Calculated properties

Calculations on LaBiCdO2F4 (space group #107) with r2SCAN+rVV10 yield a cell volume V of 278.3 Å³ and a number of formula units Z of 2. With r²SCAN, we obtain for Bi3ScO6 (space group R-3) a unit-cell volume (hexagonal axes) of 963.0 Å³ and a number of formula units Z of 6. With LDA+U, we obtain for LaCo3B2 (space group #191) a cell volume V of 64.88 Å³ and a number of atoms in the cell of 6. Calculations on ordered Ga0.2Al0.8P (space group #160) with r²SCAN yield a unit cell volume (hexagonal axes, 30 atoms) of 615.0 Å³. With r²SCAN, we obtain for RbAcCr2O8 (space group #164) a unit-cell volume of 246.0 Å³, a number of formula units Z of 1 and a volume per atom of 20.50 Å³. Calculations on NbOBr2 (space group #8) with rev-vdW-DF2 yield a volume of the unit cell of 364.3 Å³, a number of atoms in the cell of 16 and a volume per atom of 22.77 Å³. With GGA-PBEsol, we obtain for Nb6AlSn (space group #200) a unit-cell volume (Z = 1) of 140.5 Å³. With r²SCAN, we obtain for GdHf3Ti8O23Cl (space group P1) a cell volume of 436.7 Å³ and a number of formula units Z of 1. Calculations on Re6OsB3 (space group P63mc) with r²SCAN yield a unit cell volume of 237.4 Å³, a number of formula units Z of 2 and a volume per atom of 11.87 Å³. Calculations on Mo2IrCu (space group #25) with GGA-PBEsol yield a cell volume V of 56.10 Å³, a number of formula units Z of 1 and a volume per atom of 14.03 Å³. Calculations on YMoB4 (space group #55) with r2SCAN+rVV10 yield a unit cell volume (Z = 4) of 253.0 Å³. Calculations on Ba2SbSiAs (space group #11) with PET-OMat-S (machine-learned potential) yield a volume of the conventional unit cell (10 atoms) of 357.9 Å³.